Computed values

When NaFeP (P4/nmm) is calculated with r2SCAN+rVV10, the unit cell volume (Z = 2) is 100.9 Å³ and the volume per atom is 16.81 Å³.
We ran PET-OMAD-S (machine-learned potential) on CuAu-ordered InGaSb2 (P-4m2) and found that its unit cell volume is 126.0 Å³ and its number of formula units Z is 1.
When Ru₂ZnAl₃ (Cmmm) is calculated with PET-OMAD-S (machine-learned potential), the unit cell volume (Z = 2) is 160.7 Å³ and the volume per atom is 13.40 Å³.
When ZrRhP (F4̄3m) is calculated with PBEsol+SOC, the unit cell volume (Z = 4) is 207.7 Å³.
We ran BEEF-vdW on SiTe₂ (Pa3̄) and found that its unit cell volume is 328.1 Å³, its number of formula units Z is 4 and its volume per atom is 27.34 Å³.
We ran DFT-PBEsol on LiLuCl₄ (I4₁/a) and found that its unit cell volume is 509.8 Å³, its number of atoms in the cell is 24 and its volume per atom is 21.24 Å³.
When BaCdAsH (P4/nmm) is calculated with hybrid DFT (HSE06), the unit cell volume (8 atoms) is 186.6 Å³.
When Ca₂Ta₂Ni₁₁Pd (I4/mmm) is calculated with MACE-MPA-0 (machine-learned potential), the unit cell volume is 436.0 Å³ and the number of formula units Z is 2.
We ran DFT (r2SCAN) on ZnIn₂SiN₄ (Pna2₁) and found that its unit cell volume is 405.8 Å³, its number of atoms in the cell is 32 and its volume per atom is 12.68 Å³.
When TiCrP8 (C2) is calculated with PET-OMat-S (machine-learned potential), the unit cell volume is 318.6 Å³ and the number of formula units Z is 2.
We ran hybrid DFT (HSE06) on Cs₂Sr₂STe₂ (C2/m) and found that its unit cell volume (14 atoms) is 662.6 Å³.
We ran PBEsol+D3(BJ) on wurtzite BP (P6₃mc) and found that its unit cell volume (Z = 2) is 45.22 Å³.